When Ba3Fe2NbO9 in P-3m1, trigonal is calculated with r²SCAN+U, the magnetic moment per atom is 0.60 Bohr magnetons per atom.
When K2O6Rb3Te in C2/m, monoclinic is calculated with DFT-r2SCAN, the magnetic moment per atom is 0.08 Bohr magnetons per atom.